MgAg4P2 [P42/mnm] was studied in PET-OMAD-S (machine-learned potential), where its lowest Γ-point phonon frequency excluding acoustic modes (imaginary reported as negative) equals -52.32 cm⁻¹. Within PBEsol, BaKBiTe3 [P2_1/m] (on the lattice of BaAgBiTe3) is found to have a hole eff. mass (directional harmonic avg.) of 0.145 m_0. ordered CaHf0.5Zr0.5As2 [P2/m] was studied in r2SCAN, where its unscreened plasma frequency equals 1.90 eV, its RMS Fermi velocity equals 5.29 ×10⁵ m/s, its electrical resistivity times electron MFP equals 75.1 ×10⁻¹⁶ Ω m², its minimum plasma frequency equals 1.66 eV, its ω_p,max equals 2.09 eV and its product of bulk resistivity and mean free path (ρ_0λ) along the optimal axis equals 63.0 ×10⁻¹⁶ Ω m². BaAg2HfS4 [I222] was studied in HSE06, where its high-frequency dielectric constant equals 5.72, its index of refraction (n) equals 2.39, its birefringence magnitude equals 0.087, its sub-bandgap reflectance equals 0.168 and its electronic part of the polarisability (α_el) equals 28.8 Å³ per formula unit. Within r²SCAN+rVV10, C10H5ClF2N2OS [P-1] is found to have a ΔE_f of -0.27 eV/atom. Within a dielectric-dependent hybrid with spin–orbit coupling, the Ca0.5Ba0.5ZrO3/SrHfO3 heterojunction on a (001) KTaO3 substrate (remark: this method failed a lab check: barrier for electrons) is found to have a CBM of SrHfO3 relative to Ca0.5Ba0.5ZrO3 of 0.872 eV. WMo2Se2S4 [P3m1] was studied in r²SCAN+rVV10, where its electron band mass equals 0.66 m_0. Within r²SCAN+rVV10 with HSE06 band edges, lead on the thallium site in Li3TlTiS4 [P-43m] (remark: further charges may be stable) is found to have a ZPL for capture of a valence-band hole (initial charge state 0) of 2.66 eV, a reorganisation energy λ for hole capture by a centre of charge 0 of 0.71 eV, a mean phonon energy E_ph for capture of a hole by the 0 charge state of 23 meV, a classical barrier ΔE_b for non-radiative hole capture in the 0 charge state of 1.36 eV, an E_em (radiative h⁺ capture, initial charge 0) of 1.96 eV and a 300 K emission peak width (FWHM) for capture of a VBM hole by the 0 charge state of 0.46 eV. Within r2SCAN, Sr2Zn4AlSn3 [P-4m2] is found to have an EFG tensor eigenvalue V_zz for Sr of 2.15 ×10²¹ V/m², a η of the EFG at Sr of 0.53, a magnitude of the Sr quadrupole coupling constant of 15.8 MHz, a highest nuclear quadrupole resonance frequency of strontium of 2.58 MHz, an EFG tensor eigenvalue V_zz for Al of -2.92 ×10²¹ V/m² and a η of the EFG at Al of 0.00. Within mBEEF, Hf3TiIr4 [Imm2] is found to have a theoretical energy band gap of 0.00 eV. Within r²SCAN with spin–orbit coupling, electrons in C8H16Au2N8Zn [C2/m] is found to have a thermoelectric power (TEP) at 300 K with doping of 1e+18 per cubic centimetre of -548 uV/K, a thermoelectric power (TEP) at 300 K with doping of 1e+19 per cubic centimetre of -351 uV/K, a thermoelectric power (TEP) at 300 K with doping of 1e+20 per cubic centimetre of -170 uV/K and a thermoelectric power (TEP) at 300 K with doping of 1e+21 per cubic centimetre of -16 uV/K. Positive charge carriers (holes) in PrCoAl4 [Pmma] was studied in HSE06, where its max. power factor/τ (T = 300 K) equals 1.7 ×10¹⁰ W/(m K² s), its max. power factor/τ (T = 600 K) equals 5.1 ×10¹⁰ W/(m K² s) and its max. power factor/τ (T = 900 K) equals 8.1 ×10¹⁰ W/(m K² s). CuB3SeS3 [C2/m] was studied in r2SCAN, where its E_compound − E_competing phases equals 64 meV atom⁻¹. Pd6Ag2P [Fm-3m] was studied in r²SCAN with the coupling to phonons, where its r2SCAN electronic specific heat coefficient γ, including any spin-orbit correction equals 9.32 mJ/(mol K²). Cu3AsTe2Se2 [C2] was studied in LDA, where its electronic DOS in a window of about ±0.2 eV centered on the Fermi energy equals 0.405 states/eV per atom. Antimony on the vanadium site (12-fold site) in V5Se4 [I4/m] (1 in 15) was studied in BEEF-vdW, where its electronic DOS in a window of about ±0.4 eV centered on the Fermi energy equals 0.795 states/eV per atom. Ru4RhAl5 [P4/mmm] was studied in r2SCAN, where its plasma frequency along the a axis equals 7.0 eV and its c-axis plasma frequency equals 5.6 eV. Ba2Ag2TeSe2 [C2/m] was studied in r²SCAN+rVV10, where its EFG tensor eigenvalue V_zz for Ag equals 12.4 ×10²¹ V/m², its η of the EFG at Ag equals 0.49, its EFG tensor eigenvalue V_zz for Ba equals -3.81 ×10²¹ V/m², its η of the EFG at Ba equals 0.28, its magnitude of the Ba quadrupole coupling constant equals 21.8 MHz and its highest nuclear quadrupole resonance frequency of barium equals 11.0 MHz. Within r²SCAN+rVV10, Cs2Te [Pnma] is found to have a distance to the convex hull of 0.0 meV atom⁻¹, a cohesive energy (E_coh) of 2.61 eV/atom, a crystallographic density D_x of 4.48 g cm⁻³ and a spin-orbit-corrected formation energy per atom of -1.255 eV/atom. In experiments on it, the density is 4.3 g/cm³ (pycnometric) and the formation enthalpy is -361.42 kJ/mol (solution calorimetry). Within r²SCAN+rVV10, Cs4SiS4 [P42/nmc] is found to have an average Bader volume of Cs of 39.5 Å³, an average Bader volume of Si of 5.7 Å³ and an average Bader volume of S of 37.4 Å³. Within r²SCAN with the gap of HSE06, with independent particles, MgZn2BeTe4 [I-4] is found to have a maximum principal index of refraction at λ = 633 nm of 2.75. Within HSE06, Mo2IrRh [P4/mmm] is found to have an atomic volume of 14.4 Å3/atom. Er(OH)2Cl [P21/m] was studied in r²SCAN+rVV10 (remark: 4f levels left out), where its distance to the convex hull equals 0.0 meV atom⁻¹ and its crystallographic density D_x equals 5.78 g cm⁻³. Within r2SCAN, CaPd2F8 [C2/m] is found to have a distance to the convex hull of 69 meV atom⁻¹, a cohesive energy (E_coh) of 3.74 eV/atom and a crystallographic density D_x of 4.29 g cm⁻³.